Computed values

CuGaSn2O6 in R3
functional: BEEF-vdW
density of states within about 0.4 eV of the Fermi level: 0.611 states/eV per atom

MgCuP in F-43m
functional: PET-OMat-S (machine-learned potential)
shear modulus (Hill average): 41.08 GPa
Young's modulus (Hill average): 104.9 GPa
elastic constant C11: 132.6 GPa
elastic constant C12: 51.44 GPa
elastic constant C44: 41.41 GPa
Poisson's ratio (Hill average): 0.277

Y4GaGeTe2 in P2/m
functional: r²SCAN+rVV10
permittivity at 633 nm (ε1): 3.9
permittivity at 633 nm (ε2): 8.2

β-SnS in Cmcm, holes
functional: r²SCAN + spin-orbit coupling
remark: The undoped crystal's own electrons and holes change the coefficient by 10 μV/K or more up to 10¹⁸ per cm³ at 600 K and up to 10¹⁹ at 900 K, and the second set's often at heavier doping and lower temperature too. Those values hang on the gap, and on giving electrons and holes the same relaxation time. r2SCAN usually makes a gap too narrow. HSE06 gives these bands a gap of 0.55 eV
Seebeck coefficient at 600 K (doping 1e+18 per cm³): 277 μV/K
Seebeck coefficient at 600 K (doping 1e+19 per cm³): 258 μV/K
Seebeck coefficient at 600 K (doping 1e+20 per cm³): 122 μV/K

YBi2TaO7 in Imma
functional: HSE06
computed band gap: 3.37 eV

Rb4K2Fe2O5 in C2/m
functional: r²SCAN+U
gap slope with pressure: 87.7 meV/GPa
computed gap slope with log volume: -3.13 eV
computed least direct gap slope with log volume: -3.13 eV
log moment slope with log volume: 0.11
hydrostatic bulk modulus: 35.7 GPa

Nb2PdSe2S4 in C2/m, at 600 K
functional: r²SCAN+rVV10
lattice thermal conductivity: 7.2 W/(m K)
isotopically pure lattice thermal conductivity: 7.3 W/(m K)
lattice thermal conductivity in 100 nm grains: 4.9 W/(m K)
lattice thermal diffusivity: 3.7 mm²/s
isochoric heat capacity: 1.98 MJ/(m³ K)
heat capacity weighted anharmonic linewidth percent of frequency: 1.8

MgV4S8 in F-43m
functional: HSE06
computed band gap: 1.65 eV